First-principles data

compound; symmetry; system; method; remark; result
Ca2Na2O10Ta3; I4/mmm; -; r2SCAN; -; "elastic shear modulus 58 GPa; Young's modulus (Y) 153 GPa"
amorphous SiO2/HfO2 with an oxide layer of 75% Nb and 25% Lu; -; -; r2SCAN; a learned potential made the glass; "threshold voltage shift -0.070 V; added thickness 3.18 Å; ΔE per cation vs. crystalline oxide 0.034 eV"
CsKSSiTe2; P-1; -; r2SCAN+rVV10; -; "energy above hull (E_hull) 18 meV/atom; cohesive energy per atom 3.41 eV/atom; ρ_calc 3.55 g/cc; formation energy E_f calculated with spin–orbit coupling (SOC) -0.974 eV/atom"
HO10P3PrRb; P-1; -; r2SCAN; -; "absolute value of eQV_zz/h at the hydrogen nucleus 0.158 MHz; highest pure quadrupole resonance frequency of hydrogen 0.124 MHz"
NaH2PO4·H2O; Pna21; -; r2SCAN; -; "largest squared electromechanical coupling factor for thickness-shear vibration 0.6 %; highest e_31,f under substrate clamping 0.06 C/m2; energy-harvesting figure of merit FOM_max 0.08 GPa"
samarium arsenate (SmAsO4); I41/a; n-type conduction; r2SCAN + SOC; -; "maximum S²σ/τ at 300 K 22 ×10¹⁰ W/(m K² s); maximum S²σ/τ at 600 K 53 ×10¹⁰ W/(m K² s); maximum S²σ/τ at 900 K 74 ×10¹⁰ W/(m K² s)"
alpha-alumina; R-3c; Ru on the Al site, in the growth environment that most promotes this defect; r2SCAN with HSE06 band edges; further charges may be stable; "formation energy at the VBM for charge state +2 -3.17 eV; formation energy at the VBM for charge state 0 1.68 eV; formation energy at the VBM for charge state -1 6.28 eV; formation energy at the VBM for charge state -2 14.42 eV; formation energy at the VBM for charge state -3 22.42 eV"
As2Ga2Sr; P63/mmc; -; HSE06; -; "calculated E_g^dir 0.36 eV; calculated band gap with SOC 0.34 eV; calculated minimum direct band gap with spin-orbit coupling 0.34 eV"
thorium titanate (ThTi2O6); C2/c; holes; r2SCAN + SOC; -; "maximum S²σ/τ at 300 K 17 ×10¹⁰ W/(m K² s); maximum S²σ/τ at 600 K 24 ×10¹⁰ W/(m K² s); maximum S²σ/τ at 900 K 25 ×10¹⁰ W/(m K² s)"
F6IrTl3; Immm; -; r2SCAN; -; energy separation between the two highest valence bands 0.02 eV
Br4NaPd; P21/c; -; HSE06; -; calculated E_g^dir 1.52 eV
Tl2Sc2TeS6; C2/m; -; HSE06; -; "calculated E_g^dir 2.24 eV; calculated band gap with SOC 1.72 eV; calculated minimum direct band gap with spin-orbit coupling 2.08 eV"